First-principles data

| crystal | symmetry | theory | result |
|---|---|---|---|
| Pt6Zn5Ga | Immm | r2SCAN | nearest neighbours (Pt–Ga) 2.63 Å; nearest neighbours (Pt–Zn) 2.64 Å |
| La3Y12Sc | P4/mmm | r2SCAN | nearest neighbours (Y–Sc) 3.56 Å; nearest neighbours (Y–Y) 3.56 Å; nearest neighbours (La–Y) 3.60 Å |
| Li2PtF6 | P4_2/mnm | r2SCAN | nearest neighbours (Pt–F) 1.94 Å; nearest neighbours (Li–F) 1.99 Å |
| Ca6CuAg5 | Cmmm | r2SCAN | nearest neighbours (Ca–Cu) 3.12 Å; nearest neighbours (Ca–Ag) 3.15 Å |
| CaYSi4 | I-4m2 | r2SCAN | nearest neighbours (Si–Si) 2.26 Å; nearest neighbours (Y–Si) 3.03 Å; nearest neighbours (Ca–Si) 3.05 Å |
| BaGe4O9 | P321 | r2SCAN | nearest neighbours (Ge–O) 1.74 Å; nearest neighbours (Ba–O) 2.73 Å |
| Zr4Nb2C3Bi3 | C2/c | r2SCAN | nearest neighbours (Nb–C) 2.24 Å; nearest neighbours (Zr–C) 2.32 Å; nearest neighbours (Zr–Bi) 3.07 Å |
| TiTe4 | P4/mcc | r²SCAN+rVV10 | nearest neighbours (Ti–Te) 2.88 Å |
| Ba2YOsO6 | Fm-3m | r2SCAN | nearest neighbours (Os–O) 1.97 Å; nearest neighbours (Y–O) 2.22 Å; nearest neighbours (Ba–O) 2.96 Å |
| La3Zn2In3 | Cmcm | r2SCAN | nearest neighbours (Zn–In) 2.77 Å; nearest neighbours (La–Zn) 3.29 Å; nearest neighbours (La–In) 3.34 Å |
| Sc4Co | I4_1/amd | r2SCAN | nearest neighbours (Sc–Co) 2.38 Å |
| TiVS3 | R-3 | r2SCAN | nearest neighbours (Ti–S) 2.42 Å; nearest neighbours (V–S) 2.44 Å |
| Na4YPu3S8 | R-3m | r2SCAN | nearest neighbours (Y–S) 2.76 Å; nearest neighbours (Pu–S) 2.80 Å; nearest neighbours (Na–S) 2.93 Å |
| Ruddlesden-Popper Sr3Cr2O7 | - | r²SCAN+U | nearest neighbours (Cr–O) 1.89 Å; nearest neighbours (Sr–O) 2.52 Å |
| Sm2Co17H3 | R-3m | r2SCAN | nearest neighbours (Co–H) 1.83 Å; nearest neighbours (Co–Co) 2.30 Å; nearest neighbours (Sm–H) 2.42 Å |
| BaNi(PO4)2 | C2/m | r²SCAN+U | nearest neighbours (P–O) 1.52 Å; nearest neighbours (Ni–O) 1.83 Å; nearest neighbours (Ba–O) 2.77 Å |
| ZnAs2 | P43212 | r2SCAN | nearest neighbours (As–As) 2.40 Å; nearest neighbours (Zn–As) 2.45 Å |
| Zr6GaP2 | P-62m | r2SCAN | nearest neighbours (Zr–Ga) 2.67 Å; nearest neighbours (Zr–P) 2.73 Å |
| NaSn2MoF8 | P-1 | r²SCAN+U | nearest neighbours (Mo–F) 2.05 Å; nearest neighbours (Sn–F) 2.08 Å; nearest neighbours (Na–F) 2.18 Å |
| La3NiN | Pnma | r2SCAN | nearest neighbours (La–N) 2.55 Å; nearest neighbours (La–Ni) 2.78 Å |
| YPt4Ag | F-43m | r2SCAN | nearest neighbours (Pt–Pt) 2.65 Å; nearest neighbours (Pt–Ag) 3.12 Å; nearest neighbours (Y–Pt) 3.12 Å |
| EuMnRhGe2 | I-4m2 | r2SCAN | nearest neighbours (Mn–Ge) 2.50 Å; nearest neighbours (Rh–Ge) 2.50 Å; nearest neighbours (Eu–Ge) 3.19 Å |
| Sr3Mn2CmO8 | Amm2 | r²SCAN+U | nearest neighbours (Mn–O) 1.91 Å; nearest neighbours (Cm–O) 2.38 Å; nearest neighbours (Sr–O) 2.42 Å |
| Ag2Au5Ge2 | P-1 | r2SCAN | nearest neighbours (Au–Ge) 2.60 Å; nearest neighbours (Ag–Ge) 2.83 Å |